Computed values

At the Boltzmann equation in r²SCAN level, LiSbTeO6 in P-31c shows a mean phonon Γ/ω (r2SCAN, 300 K) of 12.8 %.